First-principles data

- Zn2SnSiP4 (I-4), electrons: HSE06+SOC highest power factor over relaxation time (with a coefficient of at least 100 microvolt per K, 300 K) 5.6 ×10¹⁰ W/(m K² s), highest power factor over relaxation time (with a coefficient of at least 100 microvolt per K, 600 K) 42 ×10¹⁰ W/(m K² s)
- Gd6ZnSi2S14 (P3): r2SCAN electron mass (in the ab plane) 1.6 m_e, electron mass (along c) 1.1 m_e